AM05 predicts that A15 V3Sn has a conventional cell volume of 117.8 Å³ and a number of atoms in the cell of 8.
DFT (PBEsol) gives CoPdSi2 (space group P21) a conventional cell volume of 97.43 Å³ and a number of formula units Z of 2.
DFT (r2SCAN) gives MgZrTeO6 (space group P312) a conventional cell volume (9 atoms) of 108.6 Å³.
PET-MAD-S 1.6+D3(BJ) (machine-learned potential) predicts that LiHF2 (space group R-3m) has a conventional cell volume (hexagonal axes, 12 atoms) of 98.20 Å³.
DFT (r2SCAN) predicts that NiCu2Zn3 (space group P-3m1) has a conventional cell volume of 72.78 Å³, a number of atoms in the cell of 6 and a volume per atom of 12.13 Å³.
DFT (r2SCAN) gives hexagonal lanthanum silver silicide LaAgSi (space group P-6m2) a conventional cell volume of 71.46 Å³, a number of atoms in the cell of 3 and a volume per atom of 23.82 Å³.
DFT (r2SCAN) predicts that cubic ScRhZn4 intermetallic (space group F-43m) has a conventional cell volume of 343.9 Å³ and a number of formula units Z of 4.
DFT (PBE) predicts that tetragonal strontium nickel arsenide SrNi2As2 (space group I4/mmm) has a conventional cell volume (Z = 2) of 184.2 Å³ and a volume per atom of 18.42 Å³.
DFT (PBEsol) predicts that Nb3Pd (space group Cmmm) has a conventional cell volume of 133.4 Å³ and a number of atoms in the cell of 8.
DFT (r2SCAN) gives triclinic magnesium titanium niobium oxide Mg4Ti5NbO16 (space group P1) a conventional cell volume of 288.6 Å³ and a number of atoms in the cell of 26.
DFT (r2SCAN) gives tetragonal gold zinc tin sulfide Au2ZnSnS4 (space group I-42m) a conventional cell volume (16 atoms) of 361.5 Å³.
DFT (r2SCAN) gives CsCl-type RuAl a conventional cell volume of 26.52 Å³, a number of atoms in the cell of 2 and a volume per atom of 13.26 Å³.
DFT (r2SCAN) predicts that rhombohedral scandium yttrium sulfide ScYS3 (space group R3c) has a conventional cell volume (hexagonal axes, 30 atoms) of 692.5 Å³.
vdW-DF-cx predicts that HfNb2Te6 (space group P-31m) has a conventional cell volume (Z = 1) of 238.1 Å³.
hybrid DFT (HSE06) predicts that monoclinic lead zinc fluoride Pb2ZnF6 (space group Cm) has a conventional cell volume (Z = 2) of 272.0 Å³.
DFT (PBE) predicts that Hg2TeS (space group R-3m) has a conventional cell volume (hexagonal axes) of 303.8 Å³ and a number of formula units Z of 3.